Task: estimate the r²SCAN+rVV10 result for monoclinic Mn2VSe6 in No. 12 (600 K) (remark: metallic, and in good metals electrons carry most of the heat; the lattice part leaves out scattering by electrons, so may be too high).
Answer: intragranular κ_lat along the a axis (grain size 100 nm) 1.2 W/(m·K), lattice contribution to the thermal conductivity along b within one grain of size 100 nm 3.1 W/(m·K) and single-grain lattice thermal conductivity κl (c axis, 100 nm grain) 1.1 W/(m·K)

Task: estimate the r²SCAN+rVV10 result for hexagonal Ba3Ir in No. 193.
Answer: ρλ product along the least favorable axis 39.5 ×10⁻¹⁶ Ω m² and spin polarisation of the current -2 %